When substitutional Si on the C site in GaV<sub>3</sub>C in Cmcm (substituted fraction x = 1/6) is calculated with r²SCAN+SOC, the substitution energy E<sub>sub</sub> is 3.56 eV.